DFT results

Q: What does r2SCAN give for Cu$_{2}$BaSiSeS$_{3}$ in P1, triclinic (remark: signs depend on the cell's orientation)?
A: The lattice contribution to the linear electro-optic coefficient r$_{32}$ is 0.69 pm/V, the lattice contribution to the linear electro-optic coefficient r$_{22}$ is -0.31 pm/V, the lattice contribution to the linear electro-optic coefficient r$_{53}$ is 0.80 pm/V, the lattice contribution to the linear electro-optic coefficient r$_{43}$ is 0.12 pm/V, the lattice contribution to the linear electro-optic coefficient r$_{31}$ is 0.36 pm/V and the lattice contribution to the linear electro-optic coefficient r$_{61}$ is -0.36 pm/V.

Q: What does r2SCAN and r2SCAN+rVV10 give for MgHgSeS in R3m (remark: signs depend on the cell's orientation)?
A: The lattice contribution to the linear electro-optic coefficient r$_{22}$ is -5.11 pm/V, the lattice contribution to the linear electro-optic coefficient r$_{33}$ is 0.04 pm/V, the lattice contribution to the linear electro-optic coefficient r$_{51}$ is -3.11 pm/V and the lattice contribution to the linear electro-optic coefficient r$_{13}$ is -2.23 pm/V.

Task: estimate the r2SCAN result for Al$_{2}$La$_{6}$GeS$_{14}$ in P3, trigonal (remark: signs depend on the cell's orientation).
Answer: lattice contribution to the linear electro-optic coefficient r$_{33}$ -1.17 pm/V, lattice contribution to the linear electro-optic coefficient r$_{11}$ -0.23 pm/V, lattice contribution to the linear electro-optic coefficient r$_{22}$ -0.20 pm/V, lattice contribution to the linear electro-optic coefficient r$_{13}$ 0.03 pm/V, lattice contribution to the linear electro-optic coefficient r$_{51}$ 0.12 pm/V and lattice contribution to the linear electro-optic coefficient r$_{41}$ 0.04 pm/V

Task: estimate the r2SCAN result for Sr$_{7}$H$_{12}$Cl$_{2}$ in P$\bar{6}$, hexagonal (remark: signs depend on the cell's orientation).
Answer: lattice contribution to the linear electro-optic coefficient r$_{11}$ -0.06 pm/V and lattice contribution to the linear electro-optic coefficient r$_{22}$ 0.05 pm/V

Q: What does r2SCAN give for BiLaO$_{2}$S in P3m1, trigonal (remark: signs depend on the cell's orientation)?
A: The lattice contribution to the linear electro-optic coefficient r$_{51}$ is -7.28 pm/V, the lattice contribution to the linear electro-optic coefficient r$_{13}$ is -5.70 pm/V, the lattice contribution to the linear electro-optic coefficient r$_{33}$ is -1.20 pm/V and the lattice contribution to the linear electro-optic coefficient r$_{22}$ is 1.45 pm/V.

Q: What does r2SCAN give for CsLiSO$_{3}$·2H$_{2}$O in Cm, monoclinic (remark: signs depend on the cell's orientation)?
A: The lattice contribution to the linear electro-optic coefficient r$_{11}$ is 1.53 pm/V, the lattice contribution to the linear electro-optic coefficient r$_{21}$ is -1.70 pm/V, the lattice contribution to the linear electro-optic coefficient r$_{23}$ is -1.62 pm/V, the lattice contribution to the linear electro-optic coefficient r$_{62}$ is -1.34 pm/V, the lattice contribution to the linear electro-optic coefficient r$_{33}$ is 1.50 pm/V and the lattice contribution to the linear electro-optic coefficient r$_{42}$ is -0.79 pm/V.

Q: What does r2SCAN and r2SCAN+rVV10 give for SnAu$_{2}$CaSe$_{4}$ in I222, orthorhombic (remark: signs depend on the cell's orientation)?
A: The lattice contribution to the linear electro-optic coefficient r$_{52}$ is -0.29 pm/V, the lattice contribution to the linear electro-optic coefficient r$_{63}$ is 1.93 pm/V and the lattice contribution to the linear electro-optic coefficient r$_{41}$ is 1.40 pm/V.

Task: estimate the r2SCAN result for K2ZnSi2O6 in C2221 (remark: signs depend on the cell's orientation).
Answer: lattice contribution to the linear electro-optic coefficient r$_{63}$ 0.77 pm/V, lattice contribution to the linear electro-optic coefficient r$_{41}$ 0.22 pm/V and lattice contribution to the linear electro-optic coefficient r$_{52}$ 0.01 pm/V

Task: estimate the r2SCAN and r2SCAN+rVV10 result for zirconium disulphide in P6$_{3}$mc, hexagonal (remark: signs depend on the cell's orientation).
Answer: lattice contribution to the linear electro-optic coefficient r$_{33}$ -0.02 pm/V, lattice contribution to the linear electro-optic coefficient r$_{51}$ -1.07 pm/V and lattice contribution to the linear electro-optic coefficient r$_{13}$ 0.03 pm/V

Task: estimate the r2SCAN result for Nb$_{2}$Ba$_{4}$TeO$_{12}$ in R3m, rhombohedral (remark: signs depend on the cell's orientation).
Answer: lattice contribution to the linear electro-optic coefficient r$_{51}$ -8.17 pm/V, lattice contribution to the linear electro-optic coefficient r$_{33}$ -5.51 pm/V, lattice contribution to the linear electro-optic coefficient r$_{13}$ -3.31 pm/V and lattice contribution to the linear electro-optic coefficient r$_{22}$ -3.62 pm/V

Task: estimate the r2SCAN and r2SCAN+rVV10 result for ZnN2H4Te in P21 (remark: signs depend on the cell's orientation).
Answer: lattice contribution to the linear electro-optic coefficient r$_{12}$ 0.60 pm/V, lattice contribution to the linear electro-optic coefficient r$_{61}$ 0.24 pm/V, lattice contribution to the linear electro-optic coefficient r$_{32}$ 0.78 pm/V, lattice contribution to the linear electro-optic coefficient r$_{22}$ 0.37 pm/V, lattice contribution to the linear electro-optic coefficient r$_{41}$ 0.23 pm/V and lattice contribution to the linear electro-optic coefficient r$_{63}$ 0.07 pm/V

Q: What does r2SCAN give for ScCu$_{2}$LaO$_{2}$Se$_{2}$ in P4mm, tetragonal (remark: signs depend on the cell's orientation)?
A: The lattice contribution to the linear electro-optic coefficient r$_{51}$ is 8.38 pm/V, the lattice contribution to the linear electro-optic coefficient r$_{13}$ is 0.23 pm/V and the lattice contribution to the linear electro-optic coefficient r$_{33}$ is 1.04 pm/V.

Task: estimate the r2SCAN result for monoclinic digallium trisulfide in Cc, monoclinic (remark: signs depend on the cell's orientation).
Answer: lattice contribution to the linear electro-optic coefficient r$_{33}$ 1.71 pm/V, lattice contribution to the linear electro-optic coefficient r$_{13}$ -1.64 pm/V, lattice contribution to the linear electro-optic coefficient r$_{51}$ -0.45 pm/V, lattice contribution to the linear electro-optic coefficient r$_{23}$ -0.40 pm/V, lattice contribution to the linear electro-optic coefficient r$_{42}$ -0.36 pm/V and lattice contribution to the linear electro-optic coefficient r$_{31}$ -0.99 pm/V

Q: What does r2SCAN give for PbReO4Cl in Pmn21 (remark: signs depend on the cell's orientation)?
A: The lattice contribution to the linear electro-optic coefficient r$_{51}$ is 9.51 pm/V, the lattice contribution to the linear electro-optic coefficient r$_{33}$ is 6.45 pm/V, the lattice contribution to the linear electro-optic coefficient r$_{42}$ is 2.50 pm/V, the lattice contribution to the linear electro-optic coefficient r$_{23}$ is 2.20 pm/V and the lattice contribution to the linear electro-optic coefficient r$_{13}$ is 0.93 pm/V.

Task: estimate the r2SCAN and r2SCAN+rVV10 result for AlCu$_{2}$BiSe$_{4}$ in I$\bar{4}$2m, tetragonal (remark: signs depend on the cell's orientation).
Answer: lattice contribution to the linear electro-optic coefficient r$_{41}$ 0.97 pm/V and lattice contribution to the linear electro-optic coefficient r$_{63}$ -0.37 pm/V

Task: estimate the r2SCAN and r2SCAN+rVV10 result for ScAlSe3 in Ama2 (remark: signs depend on the cell's orientation).
Answer: lattice contribution to the linear electro-optic coefficient r$_{33}$ 1.35 pm/V, lattice contribution to the linear electro-optic coefficient r$_{23}$ -1.54 pm/V, lattice contribution to the linear electro-optic coefficient r$_{51}$ 0.23 pm/V, lattice contribution to the linear electro-optic coefficient r$_{13}$ 0.58 pm/V and lattice contribution to the linear electro-optic coefficient r$_{42}$ -0.17 pm/V

Q: What does r2SCAN give for CuScAs2O7 in C2 (remark: signs depend on the cell's orientation)?
A: The lattice contribution to the linear electro-optic coefficient r$_{41}$ is -7.47 pm/V, the lattice contribution to the linear electro-optic coefficient r$_{43}$ is -1.36 pm/V, the lattice contribution to the linear electro-optic coefficient r$_{22}$ is 3.34 pm/V, the lattice contribution to the linear electro-optic coefficient r$_{52}$ is 3.96 pm/V, the lattice contribution to the linear electro-optic coefficient r$_{61}$ is -2.93 pm/V and the lattice contribution to the linear electro-optic coefficient r$_{63}$ is -0.24 pm/V.

Q: What does r2SCAN give for ZnCaO$_{2}$ in Pna2$_{1}$, orthorhombic (remark: signs depend on the cell's orientation)?
A: The lattice contribution to the linear electro-optic coefficient r$_{33}$ is -0.11 pm/V, the lattice contribution to the linear electro-optic coefficient r$_{13}$ is 0.89 pm/V, the lattice contribution to the linear electro-optic coefficient r$_{23}$ is 0.39 pm/V, the lattice contribution to the linear electro-optic coefficient r$_{51}$ is 0.24 pm/V and the lattice contribution to the linear electro-optic coefficient r$_{42}$ is 0.12 pm/V.

Q: What does r2SCAN give for Sn$_{2}$B$_{2}$O$_{5}$ in P1, triclinic (remark: signs depend on the cell's orientation)?
A: The lattice contribution to the linear electro-optic coefficient r$_{23}$ is -1.74 pm/V, the lattice contribution to the linear electro-optic coefficient r$_{11}$ is -0.62 pm/V, the lattice contribution to the linear electro-optic coefficient r$_{13}$ is 0.93 pm/V, the lattice contribution to the linear electro-optic coefficient r$_{51}$ is -0.51 pm/V, the lattice contribution to the linear electro-optic coefficient r$_{32}$ is 0.42 pm/V and the lattice contribution to the linear electro-optic coefficient r$_{31}$ is -0.20 pm/V.

Task: estimate the r2SCAN and r2SCAN+rVV10 result for IOF3 in P212121 (remark: signs depend on the cell's orientation).
Answer: lattice contribution to the linear electro-optic coefficient r$_{63}$ -2.10 pm/V, lattice contribution to the linear electro-optic coefficient r$_{52}$ -1.87 pm/V and lattice contribution to the linear electro-optic coefficient r$_{41}$ -1.82 pm/V

Q: What does r2SCAN give for Zn$_{2}$HgS$_{3}$ in Fdd2, orthorhombic (remark: signs depend on the cell's orientation)?
A: The lattice contribution to the linear electro-optic coefficient r$_{13}$ is 3.36 pm/V, the lattice contribution to the linear electro-optic coefficient r$_{23}$ is -3.08 pm/V, the lattice contribution to the linear electro-optic coefficient r$_{51}$ is 2.06 pm/V, the lattice contribution to the linear electro-optic coefficient r$_{42}$ is -1.95 pm/V and the lattice contribution to the linear electro-optic coefficient r$_{33}$ is -0.12 pm/V.

Q: What does r2SCAN give for magnesium germanium nitride in I$\bar{4}$2d, tetragonal (remark: signs depend on the cell's orientation)?
A: The lattice contribution to the linear electro-optic coefficient r$_{63}$ is 0.99 pm/V and the lattice contribution to the linear electro-optic coefficient r$_{41}$ is 0.63 pm/V.

Task: estimate the r2SCAN and r2SCAN+rVV10 result for ordered Mg$_{0.5}$Hg$_{0.5}$Te in I$\bar{4}$2d, tetragonal (remark: signs depend on the cell's orientation).
Answer: lattice contribution to the linear electro-optic coefficient r$_{63}$ -5.89 pm/V and lattice contribution to the linear electro-optic coefficient r$_{41}$ -2.65 pm/V

Q: What does r2SCAN give for sodium monophosphide in P2$_{1}$2$_{1}$2$_{1}$, orthorhombic (remark: signs depend on the cell's orientation)?
A: The lattice contribution to the linear electro-optic coefficient r$_{41}$ is 0.76 pm/V, the lattice contribution to the linear electro-optic coefficient r$_{63}$ is 0.27 pm/V and the lattice contribution to the linear electro-optic coefficient r$_{52}$ is -0.04 pm/V.

Task: estimate the r2SCAN and r2SCAN+rVV10 result for CdZnTe2 in I-42d (remark: signs depend on the cell's orientation).
Answer: lattice contribution to the linear electro-optic coefficient r$_{63}$ -0.53 pm/V and lattice contribution to the linear electro-optic coefficient r$_{41}$ -0.39 pm/V

Q: What does r2SCAN give for ordered Cd$_{0.25}$Zn$_{0.75}$O in Pmn2$_{1}$, orthorhombic (remark: signs depend on the cell's orientation)?
A: The lattice contribution to the linear electro-optic coefficient r$_{33}$ is 1.90 pm/V, the lattice contribution to the linear electro-optic coefficient r$_{23}$ is -0.18 pm/V, the lattice contribution to the linear electro-optic coefficient r$_{13}$ is -0.17 pm/V, the lattice contribution to the linear electro-optic coefficient r$_{42}$ is -0.39 pm/V and the lattice contribution to the linear electro-optic coefficient r$_{51}$ is -0.45 pm/V.